Simulation summary

We ran r²SCAN on SrTe₃ (P4/mbm, no. 127) (remark: doubtful: the cell's symmetry or starting geometry may have kept it from a lower structure) and found that its reciprocal of the direction-averaged inverse hole effective mass is 0.296 m_e.
When Li₂ScNpO₆ (R3, no. 146) is calculated with r²SCAN, the hole effective mass m_h* in the (001) plane is 2.5 m_e and the hole effective mass along the c axis is 2.4 m_e.